First-principles data

AlZnSbTe (R3m)
functional: r2SCAN+rVV10, harmonic
maximum phonon frequency (r2SCAN): 342 1/cm
vibrational contribution to the entropy at 298 K using the r²SCAN functional: 146.4 J/(mol K)
wavenumber of the largest imaginary mode at the r²SCAN level (written as negative, 0 if absent): 0 1/cm
one-dimensional root-mean-square displacement of antimony at 0 K from r2SCAN: 0.0395 Å
centroid of the Sb-projected phonon DOS calculated with r2SCAN: 124 1/cm
antimony mean force constant ⟨F⟩ calculated with r2SCAN: 153 N/m

LiYPtSn (F-43m)
functional: r2SCAN+rVV10, harmonic
maximum phonon frequency (r2SCAN): 349 1/cm
vibrational contribution to the entropy at 298 K using the r²SCAN functional: 136.8 J/(mol K)
wavenumber of the largest imaginary mode at the r²SCAN level (written as negative, 0 if absent): 0 1/cm
one-dimensional root-mean-square displacement of tin at 0 K from r2SCAN: 0.0349 Å
centroid of the Sn-projected phonon DOS calculated with r2SCAN: 128 1/cm
tin mean force constant ⟨F⟩ calculated with r2SCAN: 125 N/m